Co2K6O5 in P4_2/mnm, tetragonal was studied in r²SCAN+U shifted to the HSE06 gap, where its refractive index at long wavelengths equals 1.74, its electronic permittivity equals 3.04, its refractive index at 589 nm equals 1.80, its birefringence at long wavelengths equals 0.001, its birefringence at 589 nm equals 0.011 and its Abbe number equals 16.

Within HSE, HfNb in Fd-3m is found to have a calculated band gap of 0.0 eV. When HfNb (phase not stated) is measured, the band gap is 0 eV (a metal, no gap).

Within r²SCAN, Y2PdPt in P4/mmm is found to have a calculated band gap of 0.0 eV.

Within r²SCAN, IrMg2P in Amm2, orthorhombic is found to have a width of hyperbolic range of 0.00 eV and a mean interband ε2 from 800 to 2500 nm of 19.

VCo in Pm-3m was studied in MS-B86bl, where its magnetic moment equals 1.0 μB/atom.

Within r²SCAN and r²SCAN+rVV10, InMg2AgSe4 in I-42m, tetragonal (remark: signs depend on the cell's orientation) is found to have an ions' part of the Pockels coefficient (r63) of 0.89 pm/V and an ions' part of the Pockels coefficient (r41) of 0.43 pm/V.

Within r²SCAN, Ga2IrCoFe2Ti2 in P-4m2, tetragonal is found to have a mean Bader charge (Ti) of 1.42 e, a mean Bader charge (Fe) of -0.36 e, a mean Bader charge (Co) of -0.81 e, a mean Bader charge (Ir) of -1.65 e and a mean Bader charge (Ga) of 0.18 e.

V2Cd2BaO8 in I4_1/acd, tetragonal was studied in r²SCAN+U, where its density equals 5.20 g/cm³ and its energy above competing phases equals -9 meV/atom.

Ca3Mg2FeC6O18 in P-1, triclinic was studied in r²SCAN+U, where its free path beyond which half of the heat is carried at 300 K by the Boltzmann equation in r2SCAN+U equals 19.4 nm and its share of the heat-carrying phonons' scattering that is by four-phonon collisions at 300 K by the Boltzmann equation in r2SCAN+U equals 14.6 %.

amorphous yttrium hafnium aluminum tantalum oxide (Y0.56Hf0.27Al0.12Ta0.05O1.685) was studied in r²SCAN+rVV10 (remark: a learned potential made the glass), where its density equals 6.387 g/cm³, its Young's modulus equals 127.830 GPa, its mean coordination of the cations equals 6.187, its mean bond length equals 2.193 Å and its formation energy equals -3.723 eV/atom.

Within r²SCAN, Sr3VO6 in Cmc21 is found to have an energy above hull of 79 meV/atom, a cohesive energy of 5.58 eV/atom and a density of 4.08 g/cm³.

Pb3SnO in Pm-3m was studied in MACE-MPA-0 (machine-learned potential), where its longitudinal speed of sound in a polycrystal equals 3.012 km/s, its transverse speed of sound in a polycrystal equals 1.341 km/s and its elastic Debye temperature equals 151.9 K.

In2Ag2Se3S in Pm, monoclinic (uniaxial strain ε = +2% along [010]) was studied in OFR2, where its volume equals 27 Å³/atom.

Within r²SCAN+rVV10, In2BaP2 in P2_1/m, monoclinic (temp. 300 K) is found to have a lattice thermal conductivity of 3.1 W/(m K), an isotopically pure lattice thermal conductivity of 3.1 W/(m K), a lattice thermal conductivity in 100 nm grains of 2.1 W/(m K), a lattice thermal diffusivity of 2.2 mm²/s, an isochoric heat capacity of 1.43 MJ/(m³ K) and a heat capacity weighted anharmonic linewidth percent of frequency of 0.97.

Within GGA-PBEsol, Ru2HfGe2 in I4/mmm is found to have a volume of 16 Å³/atom.

Within HSE, Au_Cu in CuFe2Sc5 in Fmmm, orthorhombic (1-in-4 replacement) is found to have a density of states within about 0.4 eV of the Fermi level of 0.624 states/eV per atom.

Within r²SCAN, Ga4Co5Fe in P4/mmm, tetragonal (remark: doubtful) is found to have a magnetic moment of 0.6 μB/atom.

Vac_Ge in stannite ZnCu2GeS4 in I-42m, tetragonal was studied in r²SCAN with HSE06 band edges, where its unpaired electrons (charge +2) equals 0.00, its unpaired electrons (charge 0) equals 0.00, its unpaired electrons (charge -1) equals 1, its unpaired electrons (charge -2) equals 2 and its unpaired electrons (charge -3) equals 1.

Within r²SCAN, CaAlCmO4 in I4mm, tetragonal is found to have an electron density of states mass of 0.85 m_e, an effective density of conduction states at 300 K of 2e+19 per cm³, a distance to the next conduction band of its spin of 0.71 eV, a hole mass of 2.4 m_e, a hole density of states mass of 5.3 m_e and an effective density of valence states at 300 K of 3.1e+20 per cm³.

Within r²SCAN, Co7Fe in Fmmm, orthorhombic (remark: metallic, and in good metals electrons carry most of the heat) is found to have a bulk over shear modulus of 2.25, a longitudinal sound speed of 6.10 km/s, a transverse sound speed of 3.22 km/s, a mean sound speed of 3.60 km/s, a Debye temperature of 482 K and a minimum lattice thermal conductivity of 1.4 W/(m K).

Within r²SCAN+rVV10, WNb2HfO10 in P4mm, tetragonal is found to have an electron effective mass of 0.90 m_e.

Within r²SCAN+rVV10, Cm2Sb in I4/mmm is found to have a nearest neighbours (Cm–Sb) of 3.17 Å and a nearest neighbours (Cm–Cm) of 3.19 Å.

Within r²SCAN, EuAl3(BO3)4 in C2 is found to have a bulk modulus of 197 GPa.

Within r²SCAN, SnRh2Ba2 in C2/c, monoclinic is found to have a shear modulus of 19.3 GPa, a Young's modulus of 52.1 GPa, a Poisson ratio of 0.35, a density of 7.46 g/cm³, a hydrostatic bulk modulus of 57.0 GPa and a universal anisotropy index of 0.11.